First-principles data

According to r2SCAN+rVV10, 1L-GeSe in contact with TiS2 has an unrelaxed work of adhesion of 0.380 J m-2, an interlayer distance of 3.09 Å, a WF of the contact of 5.90 eV and a sheet-induced vacuum level shift of -0.761 eV.

At the r²SCAN level, tetragonal Ti5AuGa2 (#140) shows a magnetic moment of 0.00 μ_B/atom.

According to HSE, orthorhombic ordered Mg0.5Hg0.5Te (#31) (-0.75% uniaxial strain along [010]) has a distance from Hg to its farthest first-shell neighbor of 2.849 Å and an average transverse strain of 0.239 %.

At the r2SCAN+rVV10 with HSE06 band edges level, Se on Sb's site in CdGa4Sb4Se (R3m) (site 3a at 0 0 0.95, in the growth that favours it most) shows a defect formation energy with EF halfway between the VBM and CBM of 0.55 eV.

According to r²SCAN, orthorhombic Ca2AgAu (#26) has a R(450 nm) of 58 %, a R(550 nm) of 60 %, a R(633 nm) of 63 % and a R(650 nm) of 64 %.

At the r²SCAN level, tetragonal FeNi2 (#139) shows a calculated band gap of 0.00 eV.

At the r2SCAN+rVV10 level, rhombohedral CdZn6S7 (#160) shows a direction-averaged hole mass mh (harmonic mean) of 0.612 m_e.

According to r²SCAN, Rb2FeTe3O12 (R-3m) has a main component Vzz of the EFG tensor at Te of -22.7 ×10²¹ V/m² and a Te quadrupolar asymmetry parameter ηQ of 0.27.

According to r²SCAN, monoclinic Rh2Pt8Zn (#12) has a Rh 4d electron count per atom (filled states) of 8.2, a Rh 4d-band center vs. EF (occupied states) of -2.70 eV, a Pt 5d electron count per atom (filled states) of 9.0, a Pt 5d-band center vs. EF (occupied states) of -3.52 eV, a Zn 3d electron count per atom (filled states) of 10 and a Zn 3d-band center vs. EF (occupied states) of -7.24 eV.

According to r2SCAN+U, rhombohedral Mn3Sb(PO4)6 (#146) has a magnetisation μ0M of 0.056 T and a spin polarization at EF of 94 %.

According to LDA, tetragonal Sc2HfAlC (#123) has an average DOS within approximately ±0.2 eV of the Fermi level of 0.376 states/eV per atom.

According to r²SCAN, tetragonal La2TaIr4Si3 (#115) has an interband ε2 at 0.5 eV of 49, an interband ε2 at 0.75 eV of 33, an interband ε2 at 1 eV of 30, an interband ε2 at 1.25 eV of 20, an interband ε2 at 1.5 eV of 18 and an interband ε2 at 2 eV of 13.

At the HSE level, hexagonal AgHF2 (#194) (+2.4% biaxial strain in the (0001) plane, other dimensions held) shows a calculated minimum direct band gap of 3.812 eV, a direction-averaged hole mass mh (harmonic mean) of 5.044 m_e, an energy relative to the unstrained structure of 3.619 meV/atom and a ⟨σ∥⟩ (tension positive) of 1.552 GPa.

At the r²SCAN level, monoclinic Ca3PdAg3 (#12) shows a product of resistivity and electron mean free path along the least favourable axis of 25.8 ×10⁻¹⁶ Ω m².

At the r2SCAN + SOC level, conduction electrons in orthorhombic Sr3Se2S (#71) shows an absolute Seebeck coefficient S(T = 600 K) at doping level N = 1e+18 cm⁻³ of -582 μV/K, an absolute Seebeck coefficient S(T = 600 K) at doping level N = 1e+19 cm⁻³ of -385 μV/K, an absolute Seebeck coefficient S(T = 600 K) at doping level N = 1e+20 cm⁻³ of -196 μV/K and an absolute Seebeck coefficient S(T = 600 K) at doping level N = 1e+21 cm⁻³ of -60 μV/K.

According to optPBE-vdW, trigonal RbMgCrBr6 (#149) (remark: doubtful: it includes the strain energy of another functional's geometry) has a ΔEf of -1.53 eV atom⁻¹.